First-principles data

ZnB2GeO6 (R-3)
functional: r²SCAN
atomic volume: 8.8 Å³ per atom

Pb$_2$MgSe$_3$ (Pnma)
functional: r²SCAN+rVV10
atomic volume: 27.8 Å³ per atom

Cs2Cd2SbBi (P4mm)
functional: OFR2
remark: doubtful: the k-mesh, or the interpolation on it, may be too coarse
density of states within about 0.4 eV of the Fermi energy: 0.140 states/eV per atom

NbMo$_2$Se$_2$Te$_4$ (P3m1)
functional: rev-vdW-DF2
formation enthalpy: -0.45 eV per atom

IBr2 (P-1)
functional: r²SCAN+rVV10
shortest I–Br distance: 2.60 Å

Cr$_3$Se$_3$S (Cm), at 600 kelvin
functional: r²SCAN
remark: metallic, and in good metals electrons carry most of the heat; the lattice part leaves out scattering by electrons, so may be too high
a-axis lattice thermal conductivity: 2.0 W m-1 K-1
κ$_{ph}$ ∥ b: 3.3 W m-1 K-1
c-axis phonon thermal conductivity k$_{ph}$: 2.0 W m-1 K-1

KNiAsO$_4$ (R-3), at 600 kelvin
functional: r²SCAN+U
lattice thermal conductivity κ$_L$ of an individual 100 nm crystallite along the a axis: 2.3 W m-1 K-1
lattice thermal conductivity κ$_L$ of an individual 100 nm crystallite along the b axis: 2.3 W m-1 K-1
κ$_L$ along c in a single 100 nm grain: 1.1 W m-1 K-1

Ag$_3$Sn(001) on a ZnCl$_2$(110) substrate
functional: r²SCAN+rVV10
smallest cross-interface atomic separation: 2.60 Å
interface dipole Δ: -1.44 eV

Nb$_3$SBr$_7$ (P3m1), Te at the Br position, Wyckoff 3d, x = 0.83, y = 0.17, z = 0.73, most favourable chemical potentials for this defect
functional: r²SCAN+rVV10 with HSE06 band edges
E$_{form}$ (E$_F$ at midgap): 0.64 eV

Tl$_2$BeSnTe$_4$ (I-42m), Mössbauer signal from 119Sn nuclei
functional: r²SCAN+rVV10
isomeric shift of Sn referred to CaSnO$_3$ or SnO$_2$: 1.90 mm/s
Sn quadrupole splitting: 0.10 mm/s
V$_{zz}$(Sn): -1.19 ×10²¹ V/m²
asymmetry parameter of the electric field gradient at Sn: 0.00

CsCl-type GdCd, Mössbauer signal from 155Gd nuclei
functional: r²SCAN
Gd IS (vs. SmPd$_3$ source): 0.33 mm/s
Gd quadrupole interaction eQV_zz: 0.00 mm/s

CuInGe$_2$P$_4$ (P-42c)
functional: r²SCAN+rVV10
mass density: 4.54 g/cm³
ΔE vs. competing phases: 29 meV/atom
E$_{coh}$: 3.80 eV per atom
density of states at the Fermi energy: 0.00 per eV per atom